| Compound | Symmetry | Case | Theory | Remark | Result |
|---|---|---|---|---|---|
| Ag2In3 | P4/mbm | - | PET-OMat-S (machine-learned potential) | - | volume 23.8 Å³/atom |
| Li2Ba2Pb7(P4O13)2(P2O7)2 | P-1 | - | DFT (r2SCAN) | - | field gradient Vzz (Li) 0.129 ×10²¹ V/m²; field gradient's asymmetry (Li) 0.49; quadrupole coupling size (Li) 0.125 MHz; highest NQR line (Li) 0.065 MHz; field gradient Vzz (Ba) 8.04 ×10²¹ V/m²; field gradient's asymmetry (Ba) 0.40 |
| Cu2ZnSiSe3S | Cm | - | DFT (r2SCAN) | signs depend on the cell's orientation | second-harmonic coefficient (d32) 21.5 pm/V; second-harmonic coefficient (d31) -13.2 pm/V; second-harmonic coefficient (d33) 8.06 pm/V; second-harmonic coefficient (d11) 5.67 pm/V; second-harmonic coefficient (d13) -1.09 pm/V; second-harmonic coefficient (d12) 0.03 pm/V |
| MgCd4Te5 | I-4m2 | - | r2SCAN+rVV10 and r2SCAN | signs depend on the cell's orientation | piezoelectric stress coefficient (e15) -0.10 C/m²; piezoelectric stress coefficient (e31) -0.11 C/m² |
| LaPtSbO6 | P312 | - | DFT (r2SCAN) | - | rms displacement at 298 K (La, c) 0.066 Å; rms displacement at 298 K (La, perpendicular to c) 0.081 Å; rms displacement at 298 K (Pt, c) 0.068 Å; rms displacement at 298 K (Pt, perpendicular to c) 0.055 Å; rms displacement at 298 K (Sb, c) 0.070 Å; rms displacement at 298 K (Sb, perpendicular to c) 0.058 Å |
| C12H8AgN3O3S | P-1 | - | r2SCAN+rVV10 | - | elastic constant (C45) 5.2 GPa; elastic constant (C46) 1.4 GPa; elastic constant (C56) 2.1 GPa |
| Y2Ni16Zn | R3m | - | DFT (r2SCAN) | - | states at the Fermi level per eV per atom of its element (Y 4d) 0.27; states at the Fermi level per eV per atom of its element (Ni 3d) 1.14; states at the Fermi level per eV per atom of its element (Zn 3d) 0.012 |
| Pd12InGa3 | P4/mmm | - | DFT (r2SCAN) | - | mean interband ε2 from 800 to 2500 nm 27 |
| Y4RuCl4 | C2/c | - | r2SCAN+rVV10 shifted to the HSE06 gap | - | refractive index at 589 nm (along b) 2.88; refractive index at 589 nm (at 20° from a) 3.04; refractive index at 589 nm (at 20° from c) 3.95 |
| ZrCuAuIn | F-43m | - | DFT (r2SCAN) | - | bulk modulus 135 GPa |
| Ba2Ir2GeSi | P4mm | - | r2SCAN+rVV10 | - | field gradient Vzz (Ge) -2.02 ×10²¹ V/m²; field gradient's asymmetry (Ge) 0.00; quadrupole coupling size (Ge) 9.57 MHz; highest NQR line (Ge) 1.60 MHz; field gradient Vzz (Si) 0.21 ×10²¹ V/m²; field gradient's asymmetry (Si) 0.00 |
| Rb2NaLaF6 | I4/m | - | DFT-PBEsol | - | volume 18.6 Å³/atom |
| Tl2Sn(BO3)2 | R-3m | - | r2SCAN with spin–orbit coupling | - | valence spin splitting 0.00 meV; valence spin splitting coefficient α 0.00 eV Å; conduction spin splitting 0.00 meV; conduction spin splitting coefficient α 0.00 eV Å |
| VFeSb (110) (F-43m)/MoO3 (100) (Pnma) stack | - | - | r2SCAN+rVV10 with HSE06 band edges | - | valence offset (film less substrate) 2.21 eV; conduction offset (film less substrate) 0.454 eV |
| Zr8Co6PdPt | P2/m | - | DFT-PBEsol | doubtful | theoretical band gap 0.00 eV |
| Pd3TeSe5 | R3 | - | DFT (r2SCAN) | - | energy of formation -0.32 eV/atom |
| monoclinic Gd2MoO6 | - | - | DFT (r2SCAN) | - | electron mass (at 5° from c) 5.6 m_e; electron mass (at 5° from the normal to the bc plane) 28 m_e; electron mass (along b) 39 m_e |
| Ti2NbZn3 | P4/mmm | - | DFT (r2SCAN) | - | bulk modulus 129 GPa |
| CaLa2Te4 | P2/m | absolute temperature 300 K | r2SCAN+rVV10 | - | cubic forces at classical thermal displacements percent of harmonic 20; four phonon percent of heat carrying phonons scattering 8; tunnelling percent of conductivity 3 |
| Hf6CN(11-23) surface | P-31c | - | DFT (r2SCAN) | - | surface energy 2.22 J/m2 |
| WSbO5 | P1 | - | r2SCAN+rVV10 | - | energy of formation -1.98 eV/atom |
| Sc2MgGeC | P4/mmm | - | DFT (r2SCAN) | - | states at the Fermi level 0.079 per eV per atom |
| Zr2Pt9Ge | P4/mmm | - | DFT (r2SCAN) | - | resistivity times mean free path along worst axis 64.0 ×10⁻¹⁶ Ω m² |
| lithium tetrabromoaluminate | P-42c | - | hybrid DFT (HSE06) | - | theoretical band gap 5.62 eV |
| KNaSmTaO5 | P4/nmm | O-site vacancy (V_O), on the 8j site with fractional coordinates 0.02, 0.02, 0.67 | r2SCAN with HSE06 band edges | further charges may be stable | emission width at 300 K (hole capture at charge +1) 0.82 eV |
| In2AuBi3 | Cm | - | HSE12s+SOC | - | theoretical band gap 0.00 eV |
| KCaAs(100) surface | P4/nmm | 5.1 Å slab | DFT (r2SCAN) | - | theoretical smallest direct gap 1.053 eV |
| Co25Si9 | P-3 | - | DFT (r2SCAN) | - | theoretical band gap 0.00 eV |
| MgIn2SnO6 | R3 | ε_[1-100] = +1%, uniaxial | SCAN0 | - | theoretical smallest direct gap 4.532 eV |
| orthorhombic distrontium silicide | Pnma | - | G0W0@r2SCAN | - | electrons' onset of fast impact ionisation by G0W0 2.95 eV; theoretical band gap by G0W0, as the ionisation rates use it 0.94 eV; lifetime of electrons 15 eV above the conduction bottom by G0W0 0.27 fs |
| La3CuSiS7 | P63 | electrons | r2SCAN with spin–orbit coupling | - | Seebeck coefficient at 600 K (doping 1e+18 per cm³) -617 μV/K; Seebeck coefficient at 600 K (doping 1e+19 per cm³) -418 μV/K; Seebeck coefficient at 600 K (doping 1e+20 per cm³) -222 μV/K; Seebeck coefficient at 600 K (doping 1e+21 per cm³) -37 μV/K |
| C12H16MgO8 | P21/c | - | r2SCAN+rVV10 | - | energy of formation -0.60 eV/atom |